bismuth arsenide (BiAs) (R3m)
functional: r²SCAN+rVV10
unit cell volume (hexagonal axes, Z = 3): 167.2 Å³

AsBiY2 (R-3m)
functional: r²SCAN+rVV10
unit cell volume (hexagonal axes): 331.0 Å³
number of formula units Z: 3

copper antimony disulfide (CuSbS2) (R3m)
functional: r2SCAN
cell volume V (hexagonal axes): 262.7 Å³
number of formula units Z: 3

Zr2AuAg (P4mm)
functional: PBEsol
unit-cell volume (4 atoms): 77.35 Å³

zinc-blende hafnium monocarbide
functional: PET-OMat-S (machine-learned potential)
cell volume: 127.7 Å³
number of atoms in the cell: 8

Cu2Si2Th (P4/nmm)
functional: r²SCAN+SOC
unit cell volume (10 atoms): 165.5 Å³
volume per atom: 16.55 Å³

Bi3Ca2Y3 (P63/mcm)
functional: r²SCAN+rVV10
conventional cell volume: 470.4 Å³
number of formula units Z: 2
volume per atom: 29.40 Å³

PPd3Si2Ti3 (P-62m)
functional: r2SCAN
conventional cell volume (9 atoms): 131.9 Å³

Mo3NbTi2 (Amm2)
functional: HSE06
cell volume V: 192.1 Å³
number of atoms in the cell: 12
volume per atom: 16.01 Å³

MgAuScSiS4 (R-3)
functional: r²SCAN+rVV10
cell volume (hexagonal axes): 2821 Å³
number of atoms in the cell: 144

m-lanthanum niobate
functional: PET-OMAD-S (machine-learned potential)
volume of the unit cell: 335.0 Å³
number of formula units Z: 4

Fe2Li2Se3Te (C2)
functional: r2SCAN
unit cell volume (16 atoms): 392.0 Å³

Si3Sn (Imm2)
functional: GFN1-xTB (tight binding)
unit cell volume: 385.7 Å³
number of formula units Z: 4

RbNb2PS10 (Pc)
functional: r2SCAN
cell volume: 699.4 Å³
number of formula units Z: 2

MnAlO2(BO3) (P-1)
functional: r²SCAN+U
cell volume V (80 atoms): 672.8 Å³

Al2CoNb (I-4m2)
functional: PET-OMat-S (machine-learned potential)
unit-cell volume (8 atoms): 117.1 Å³

CrSn2 (I4/mmm)
functional: PBEsol
remark: doubtful: it relaxed to a cell whose proportions differ from the given one's by over 8%
unit cell volume: 109.4 Å³
number of atoms in the cell: 6

Mn3Se2S4 (P3m1)
functional: r2SCAN
unit-cell volume (Z = 1): 184.0 Å³

C15 Pt2Sr
functional: PBEsol
unit cell volume: 468.0 Å³
number of formula units Z: 8

C18H18Cl2N2O2 (P-1)
functional: r²SCAN+rVV10
unit cell volume (42 atoms): 401.5 Å³

In2Ti2O7 (C2/m)
functional: HSE06
volume of the unit cell: 300.4 Å³
number of formula units Z: 2

AuCu5Pd4 (P4/mmm)
functional: r2SCAN
cell volume V: 134.6 Å³
number of atoms in the cell: 10

B8UY (Cmmm)
functional: r2SCAN
cell volume V (40 atoms): 405.2 Å³

CaHfO6Pb2 (P4mm)
functional: LDA+U
conventional cell volume: 143.0 Å³
number of atoms in the cell: 10

CGe3Pb4 (Amm2)
functional: HSE06
unit-cell volume: 492.0 Å³
number of atoms in the cell: 16
volume per atom: 30.75 Å³

GePbS2 (P4/mmm)
functional: LAK
conventional cell volume (4 atoms): 101.3 Å³

CuS3ScSn (Cmc21)
functional: r2SCAN
volume of the conventional unit cell (Z = 4): 489.6 Å³

Al4Am3LaO12 (C2)
functional: r2SCAN
unit cell volume: 426.4 Å³
number of formula units Z: 2

BaPdAgZn (R3m)
functional: PET-OMat-S (machine-learned potential)
cell volume V (hexagonal axes, Z = 3): 307.3 Å³

Br2Cl4GeRbSc (C2)
functional: PBEsol
unit cell volume: 577.7 Å³
number of atoms in the cell: 18
volume per atom: 32.09 Å³

P2Pt7Sn (I4/mmm)
functional: r2SCAN
unit cell volume: 316.0 Å³
number of atoms in the cell: 20

CaIr4La2Mg3 (C222)
functional: r2SCAN
volume of the conventional unit cell (20 atoms): 432.1 Å³